PBEsol predicts that the Ba-Sn compound BaSn$_5$ (P6/mmm) (at the lattice parameters of BaAu$_5$) has a bulk resistivity × MFP, c direction of 9.440 10⁻¹⁶ Ω m².
r2SCAN predicts that EuB$_8$O$_7$N$_4$ (P1) has a calculated band gap of 0.00 eV.
PBEsol gives Sr$_2$InN (strontium indium nitride) (Cmcm) a mass density of 5.01 g/cm^3 and an electronic DOS g(E$_F$) of 0.40 per eV per atom.
HSE06+D3 predicts that NaCl-type SrS has a total magnetic moment per atom of 0.00 μB per atom.
PBEsol+DMFT at 600 K, paramagnetic predicts that MnCO3·H2O (P21/c) (double counting: following, kelvin: 600) has a paramagnetic DFT+DMFT gap of 4.7 eV, a largest long-time local moment (z component, paramagnetic DMFT) of 4.9 μ_B and a largest DMFT instantaneous on-site magnetic moment (z component) of 4.88 μ_B.
r2SCAN predicts that Li$_2$BaCdAs$_2$ (lithium barium cadmium arsenide) (P3m1) has a V/N of 22.9 Å3/atom.
BLYP predicts that the Ir-Ag compound IrAg (P$\bar{6}$m2) (remark: doubtful: it includes the strain energy of another functional's geometry) has a formation enthalpy of 0.44 eV per atom.
PBEsol gives Ni$_3$Y$_2$S$_2$ (nickel yttrium sulfide) (R$\bar{3}$m) a lowest Γ-point phonon frequency excluding acoustic modes (imaginary reported as negative) of -48.40 1/cm.